First-principles data

PET-OMat-S+D3(BJ) (machine-learned potential) gives CdHgSTe (P3m1, No. 156) a unit cell volume (8 atoms) of 240.4 Å³ and a volume per atom of 30.05 Å³.
HSE06 predicts that KLuTe2 (P63/mmc, No. 194) has a unit cell volume of 278.6 Å³ and a number of formula units Z of 2.
HSE06+D3 gives Hf2SnS4Se2 (Cm, No. 8) a unit cell volume of 437.5 Å³ and a number of atoms in the cell of 18.
PBE predicts that Sr2ScNbO6 (Pmm2) has a unit cell volume of 137.3 Å³ and a number of atoms in the cell of 10.
AM05 gives Cd2AsF (P-6m2, No. 187) a unit cell volume (4 atoms) of 90.04 Å³.
r2SCAN predicts that HoNi2B2C (I4/mmm, No. 139) has a unit cell volume of 127.9 Å³ and a number of formula units Z of 2.
B3LYP gives CaH4O2Br2 (C2/m) a unit cell volume of 364.0 Å³, a number of formula units Z of 2 and a volume per atom of 20.22 Å³.
r2SCAN predicts that Y2BeO4 (Pnma) has a unit cell volume of 363.4 Å³ and a number of atoms in the cell of 28.
r2SCAN predicts that Zr8C4O (P-4m2) has a unit cell volume (13 atoms) of 205.9 Å³.
r2SCANh predicts that CaSiN2 (P3121, No. 152) has a unit cell volume of 145.6 Å³ and a number of formula units Z of 3.
r2SCAN predicts that Ti3NiAl5 (Imma, No. 74) has a unit cell volume (36 atoms) of 545.0 Å³.
r2SCAN gives orthorhombic Co2Si a unit cell volume (12 atoms) of 125.3 Å³ and a volume per atom of 10.44 Å³.
PBE gives CaNi2Zn3 (P6/mmm, No. 191) a unit cell volume of 95.76 Å³, a number of atoms in the cell of 6 and a volume per atom of 15.96 Å³.
r2SCAN+D3(BJ) predicts that SeO2 (Pmc21) has a unit cell volume (Z = 4) of 169.9 Å³.
r2SCAN gives Y6C2NO3 (C2/m, No. 12) a unit cell volume (24 atoms) of 357.8 Å³.
PBE gives K4HCl2 (R-3m, No. 166) a unit cell volume (hexagonal axes) of 744.2 Å³, a number of atoms in the cell of 21 and a volume per atom of 35.44 Å³.
N12 predicts that Pb4CdSnTe6 (P-3m1, No. 164) has a unit cell volume (12 atoms) of 389.7 Å³ and a volume per atom of 32.48 Å³.
PET-MAD-S 1.6 (machine-learned potential) gives W2Mo (P-3m1) a unit cell volume of 47.59 Å³ and a number of atoms in the cell of 3.
r2SCAN gives HfTa2ZrSi4 (Pmm2, No. 25) a unit cell volume of 135.0 Å³ and a number of formula units Z of 1.
r2SCAN predicts that TiFe3Ga2 (P4/mmm, No. 123) (remark: doubtful: it relaxed to a cell whose proportions differ from the given one's by over 8%) has a unit cell volume (6 atoms) of 79.39 Å³.
MACE-MPA-0 (machine-learned potential) gives GaAlBP3 (C2221) a unit cell volume (24 atoms) of 418.5 Å³.
MACE-MPA-0 (machine-learned potential) predicts that GaAl2InO6 (Cm, No. 8) has a unit cell volume of 219.2 Å³ and a number of formula units Z of 2.
r2SCAN+rVV10 gives Bi8Te9 (R-3m, No. 166) a unit cell volume (hexagonal axes) of 1783 Å³ and a number of atoms in the cell of 51.
HSE12 gives YCuTeS (Cm, No. 8) a unit cell volume of 391.0 Å³ and a number of formula units Z of 4.